wurtzite GaN [P63mc], As on N's site next to F on N's site
functional: r2SCAN
metastable trap level Et − Ev (+2/+1): 1.85 eV
metastable trap level Et − Ev (+1/0): 1.41 eV

wurtzite AlN [P63mc], Si on Al's site next to interstitial N
functional: r2SCAN
remark: the host may rearrange around Si_Al–N_i(-2)
metastable trap level Et − Ev (-1/-2): 3.30 eV

h-BN [P63/mmc], B on N's site next to N on B's site
functional: r2SCAN
metastable trap level Et − Ev (0/-1): 4.60 eV
metastable trap level Et − Ev (-1/-2): 0.26 eV

3C-carborundum, (Hᵢ–N_{C}) defect complex
functional: HSE06
metastable trap level Et − Ev (+2/+1): 1.93 eV
metastable trap depth Ec − Et (+2/+1): 0.30 eV
metastable trap level Et − Ev (+1/0): 0.47 eV
metastable trap depth Ec − Et (+1/0): 1.76 eV

monoclinic HfO2 [P21/c], Sn on Hf's site next to interstitial N
functional: HSE06
metastable trap level Et − Ev (+4/+3): 0.18 eV
metastable trap depth Ec − Et (+4/+3): 5.51 eV
metastable trap level Et − Ev (-1/-2): 4.58 eV
metastable trap depth Ec − Et (-1/-2): 1.10 eV
metastable trap level Et − Ev (-2/-3): 3.08 eV
metastable trap depth Ec − Et (-2/-3): 2.60 eV

monoclinic zirconium oxide, (v_{Zr}–Cl_{O}) defect complex
functional: HSE06
remark: Cl_O–v_Zr(+1) can rearrange into a lower defect; the host may rearrange around Cl_O–v_Zr(+1); Cl_O–v_Zr(0) can rearrange into a lower defect; the host may rearrange around Cl_O–v_Zr(0); Cl_O–v_Zr can rearrange into a lower defect
metastable trap level Et − Ev (+1/0): 1.51 eV
metastable trap depth Ec − Et (+1/0): 3.70 eV

sinoite (disilicon dinitride oxide), (F_{O}–F_{O}) defect complex
functional: r2SCAN
metastable trap level Et − Ev (+2/+1): 3.25 eV
metastable trap level Et − Ev (+1/0): 1.92 eV
metastable trap level Et − Ev (0/-1): 4.19 eV
metastable trap level Et − Ev (-1/-2): 3.32 eV

diamond cubic elemental silicon [Fd3̄m], (Naᵢ–C_{Si}) defect complex
functional: HSE06
remark: the host may rearrange around C_Si–Na_i(0)
metastable trap level Et − Ev (+1/0): 1.05 eV
metastable trap depth Ec − Et (+1/0): 0.10 eV

beta-gallia [C2/m], (Mg_{Ga}–C_{O}) defect complex
functional: HSE06
remark: C_O–Mg_Ga(+5) has rearranged away from the named sites; C_O–Mg_Ga(+5) may not be converged; the host may rearrange around C_O–Mg_Ga(+5)
metastable trap level Et − Ev (+5/+4): 2.33 eV
metastable trap depth Ec − Et (+5/+4): 1.86 eV

α-quartz silicon dioxide [P3₂21], (Oᵢ–As_{Si}) defect complex
functional: HSE06
metastable trap level Et − Ev (-1/-2): 7.14 eV
metastable trap depth Ec − Et (-1/-2): 0.65 eV

sphalerite-type cadmium(II) telluride, (In_{Cd}–In_{Cd}) defect complex
functional: r2SCAN
metastable trap level Et − Ev (+2/+1): 1.16 eV
metastable trap level Et − Ev (+1/0): 1.22 eV

CaF2 [Fm-3m], interstitial H
functional: HSE06
metastable trap level Et − Ev (+1/0): 6.39 eV
metastable trap depth Ec − Et (+1/0): 3.06 eV
metastable trap level Et − Ev (0/-1): 5.69 eV
metastable trap depth Ec − Et (0/-1): 3.76 eV